Computed values

HSE06 with r2SCAN's spin-orbit shift predicts that WTe2 on WSSe has a calculated energy gap of WSSe of 1.90 eV and a calculated energy gap of WTe2 of 1.14 eV. HSE06 with r2SCAN's spin-orbit shift gives the 2D heterostructure ZrS3/GeH (remark: unreliable, as it has next to no gap) a calculated energy gap of GeH of 1.952 eV and a calculated energy gap of ZrS3 of 2.013 eV. HSE06 with r2SCAN's spin-orbit shift gives the 2D heterostructure MoSTe/WTeSe a calculated energy gap of WTeSe of 1.493 eV and a calculated energy gap of MoSTe of 1.490 eV. HSE06 with r2SCAN's spin-orbit shift predicts that the 2D heterostructure ZrS3/WSe2 has a calculated energy gap of WSe2 of 1.72 eV and a calculated energy gap of ZrS3 of 2.01 eV. HSE06 with r2SCAN's spin-orbit shift predicts that the 2D heterostructure PtS2/PtTeSe has a calculated energy gap of PtTeSe of 1.131 eV and a calculated energy gap of PtS2 of 2.621 eV. HSE06 with r2SCAN's spin-orbit shift gives WTeSe on MoSeS a calculated energy gap of MoSeS of 1.938 eV and a calculated energy gap of WTeSe of 1.493 eV. HSE06 with r2SCAN's spin-orbit shift predicts that the 2D heterostructure MgAl2S4/ZrSe3 has a calculated energy gap of ZrSe3 of 1.222 eV and a calculated energy gap of MgAl2S4 of 3.018 eV. HSE06 with r2SCAN's spin-orbit shift predicts that the 2D heterostructure Mo0.5W0.5S2/WSe2 has a calculated energy gap of WSe2 of 1.720 eV and a calculated energy gap of Mo0.5W0.5S2 of 2.051 eV.